Simulation summary

Crystal  Symmetry  Case  Method  50% quantile of the κL-weighted phonon frequency distribution for a 100 nm grain size [cm^-1]  90% quantile of the κL-weighted phonon frequency distribution for a 100 nm grain size [cm^-1]
PtCu₂Y₂Ba₃O₁₀  No. 12  at a temperature of 300 K  DFT (r2SCAN)  70  277
Zn3N2  Ia-3  at 300 K  DFT (r2SCAN)  57  161
weberite-type NbLa₃O₇  No. 62  at a temperature of 300 K  DFT (r2SCAN)  71  318
ordered Ba₀.₈Sr₀.₂F₂  No. 87  at a temperature of 300 K  DFT (r2SCAN)  59  144
NbS₂Br₂  No. 12  at a temperature of 300 K  r2SCAN+rVV10  52  109
YPSe₃S  No. 2  at a temperature of 300 K  r2SCAN+rVV10  37  124
CrAg₆SiO₈  No. 141  at a temperature of 300 K  DFT (r2SCAN)  41  280
Mg₃NF₃  No. 221  at a temperature of 600 K  DFT (r2SCAN)  163  369